According to r2SCAN+rVV10, Ga2Te5(101) with a Ca3VN3(001) overlayer has a work of separation of 1.12 J/m², a shortest distance across of 2.01 Å and an interface dipole of -1.83 eV.
According to PBEsol+DMFT, MnFeAs (#189) has a theoretical band gap of 0.0 eV.
According to r2SCAN+rVV10 shifted to the HSE06 gap, CuSbS3 (#148) has a refractive index at long wavelengths of 3.26, an electronic permittivity of 10.6, a refractive index at 589 nm of 3.88, a birefringence at long wavelengths of 0.582, a birefringence at 589 nm of 0.616 and an onset of direct absorption at 1 per μm of 0.99 eV.
According to r2SCAN+U, Fe2P2O7 (P-1) has a bulk over shear modulus of 2.15, a longitudinal sound speed of 6.80 km/s, a transverse sound speed of 3.64 km/s, a mean sound speed of 4.07 km/s, a Debye temperature of 541 K and a minimum lattice thermal conductivity of 1.6 W/(m K).
At the DFT-r2SCAN level, TiCoPdGa (F-43m) shows a net magnetic moment of 0.0 μB/atom.
According to DFT-r2SCAN, MgO/La₂O₃-doped SiO₂ glass (10.5 mol% MgO and 5.3 mol% La₂O₃) (remark: a learned potential made the glass) has a formation energy of -2.979 eV/atom.
According to DFT-r2SCAN, amorphous B5Co77P18 (remark: a learned potential made the glass) has a harmonic heat capacity (500 K) of 0.463 J/(g K) and a harmonic heat capacity (600 K) of 0.469 J/(g K).
At the r2SCAN+rVV10 with HSE06 band edges level, the ZrSiS/ML MoS2 junction (remark: this method failed a lab check: a barrier's change between two contacts, against spectra) shows an electron barrier of 0.725 eV and a hole barrier of 1.353 eV.
At the r2SCAN, for its lowest face level, Ba2CaP2 (#36) shows a surface energy of 0.56 J/m² and a surface ionisation energy of the face of 3.04 eV.
According to DFT-r2SCAN, GdZrF7 (P21) has an electron density of states mass of 31 m_e, an effective density of conduction states at 300 K of 4.3e+21 per cm³, a distance to the next conduction band of its spin of 0.00 eV, a hole density of states mass of 21 m_e, an effective density of valence states at 300 K of 2.4e+21 per cm³ and a distance to the next valence band of its spin of 0.03 eV.
At the r2SCAN+rVV10 level, the (110) surface of RbGaTe2 (I-42d) shows a surface semilocal ionisation energy of 4.70 eV and a surface semilocal electron affinity of 3.03 eV.
At the r2SCAN+rVV10 level, PtP2(100) with an AlGaAs2(001) [zincblende (100)] overlayer shows a shortest distance across of 2.35 Å.
At the DFT-r2SCAN level, Cu3Se2 on a Ge(100) substrate shows an interface energy of 0.50 J/m².
According to DFT-PBEsol, Al4PAs2Sb (#160) has a lowest optical phonon at the zone centre (negative if imaginary) of 47.04 cm⁻¹.
At the DFT-r2SCAN level, SrYCuS3 (#62) (remark: without LO-TO splitting) shows a highest zone-center phonon frequency of 309 cm-1.
According to DFT-r2SCAN, the (10-11) surface of Y10Sn3Sb3 (#189) (terminated by a half layer of YSn over Y) has a tensile surface stress averaged over directions of 0.5 N/m.
At the r2SCAN+U level, Rb2NaMnO4 (#11) shows a hole mass (along b) of 4.2 m_e, a hole mass (at 17° from [101]) of 18 m_e and a hole mass (along [10−1]) of 36 m_e.
According to GFN1-xTB (tight binding), GeSi6C (#156) (ε_biax = +0.5% in the (0001) plane) has a lowest optical phonon at the zone centre (negative if imaginary) of 31.87 cm⁻¹.
At the DFT-r2SCAN level, TaNbC (#156) shows an interband ε2 (0.5 eV) of 53, an interband ε2 (0.75 eV) of 47, an interband ε2 (1 eV) of 37, an interband ε2 (1.25 eV) of 29, an interband ε2 (1.5 eV) of 24 and an interband ε2 (2 eV) of 21.
According to r2SCAN+rVV10, CsRb2VSe3S (Cmc21) has a density of 3.77 g/cm³, an energy above competing phases of 64 meV/atom and a cohesive energy of 3.59 eV/atom.
At the r2SCAN+U level, CoSc2TiO6 (R3) shows an elastic constant (C11) of 316 GPa, an elastic constant (C12) of 165 GPa, an elastic constant (C13) of 109 GPa, an elastic constant (C33) of 252 GPa, an elastic constant (C44) of 71.2 GPa and an elastic constant (C14) of 13.2 GPa.
At the DFT-r2SCAN level, SbO2(OH) (#43) shows an electron density of states mass of 0.32 m_e, an effective density of conduction states at 300 K of 4.6e+18 per cm³, a distance to the next conduction band of 4.14 eV, a hole mass of 8.5 m_e, a hole density of states mass of 14 m_e and an effective density of valence states at 300 K of 1.3e+21 per cm³.
According to DFT-r2SCAN, the (21-31) surface of Zn2SiO4 (R-3) (ending in Zn over Zn and 3 O) has a surface energy of 1.1 J/m2.
According to DFT-r2SCAN, BaCu2S2 (#164) has an electron mass (in the ab plane) of 0.60 m_e and an electron mass (along c) of 0.54 m_e.